Formula & Space group & Case & Method & Remark & Result \\
\hline
BaWO4 & P21/c & holes & HSE06 with spin–orbit coupling & The holes are so heavy that they may hop rather than move in bands, which the calculation assumes & S at carrier concentration 1e+18 cm⁻³ and T = 900 K 811 μV/K; S at carrier concentration 1e+19 cm⁻³ and T = 900 K 613 μV/K; S at carrier concentration 1e+20 cm⁻³ and T = 900 K 415 μV/K; S at carrier concentration 1e+21 cm⁻³ and T = 900 K 220 μV/K \\
triclinic WO3 & P-1 & electrons & r2SCAN with spin–orbit coupling & - & S at carrier concentration 1e+18 cm⁻³ and T = 900 K -664 μV/K; S at carrier concentration 1e+19 cm⁻³ and T = 900 K -466 μV/K; S at carrier concentration 1e+20 cm⁻³ and T = 900 K -269 μV/K; S at carrier concentration 1e+21 cm⁻³ and T = 900 K -95 μV/K \\
monoclinic Al$_{2}$Te$_{5}$ & C2/m & holes & HSE06 with spin–orbit coupling & - & S at carrier concentration 1e+18 cm⁻³ and T = 900 K 692 μV/K; S at carrier concentration 1e+19 cm⁻³ and T = 900 K 495 μV/K; S at carrier concentration 1e+20 cm⁻³ and T = 900 K 301 μV/K; S at carrier concentration 1e+21 cm⁻³ and T = 900 K 124 μV/K \\
monoclinic NaBaBO$_{3}$ & C2/m & electrons as charge carriers & HSE06 with spin–orbit coupling & - & S at carrier concentration 1e+18 cm⁻³ and T = 900 K -568 μV/K; S at carrier concentration 1e+19 cm⁻³ and T = 900 K -371 μV/K; S at carrier concentration 1e+20 cm⁻³ and T = 900 K -184 μV/K; S at carrier concentration 1e+21 cm⁻³ and T = 900 K -53 μV/K \\
orthorhombic MgCdTe$_{2}$ & Pmn2$_{1}$ & electrons as charge carriers & r2SCAN with spin–orbit coupling & - & S at carrier concentration 1e+18 cm⁻³ and T = 900 K -418 μV/K; S at carrier concentration 1e+19 cm⁻³ and T = 900 K -229 μV/K; S at carrier concentration 1e+20 cm⁻³ and T = 900 K -106 μV/K \\
orthorhombic BaSn & Cmcm & holes & r2SCAN with spin–orbit coupling & The undoped crystal's own electrons and holes change the coefficient by 10 μV/K or more up to 10²⁰ per cm³ at 300 K, up to 10²⁰ at 600 K and up to 10²¹ at 900 K, and the second set's often at heavier doping and lower temperature too. Those values, of which some even have their sign reversed, hang on the overlap, and on giving electrons and holes the same relaxation time. r2SCAN can close a real gap. HSE06 gives these bands no gap & S at carrier concentration 1e+18 cm⁻³ and T = 900 K -16 μV/K; S at carrier concentration 1e+19 cm⁻³ and T = 900 K -15 μV/K; S at carrier concentration 1e+20 cm⁻³ and T = 900 K -12 μV/K; S at carrier concentration 1e+21 cm⁻³ and T = 900 K 8 μV/K \\
orthorhombic Cd$_{4}$SeS$_{3}$ & Pmn2$_{1}$ & holes & r2SCAN with spin–orbit coupling & - & S at carrier concentration 1e+18 cm⁻³ and T = 900 K 722 μV/K; S at carrier concentration 1e+19 cm⁻³ and T = 900 K 524 μV/K; S at carrier concentration 1e+20 cm⁻³ and T = 900 K 329 μV/K; S at carrier concentration 1e+21 cm⁻³ and T = 900 K 150 μV/K \\
mazorite (barium orthophosphate) & - & holes & r2SCAN with spin–orbit coupling & - & S at carrier concentration 1e+18 cm⁻³ and T = 900 K 835 μV/K; S at carrier concentration 1e+19 cm⁻³ and T = 900 K 637 μV/K; S at carrier concentration 1e+20 cm⁻³ and T = 900 K 438 μV/K; S at carrier concentration 1e+21 cm⁻³ and T = 900 K 242 μV/K \\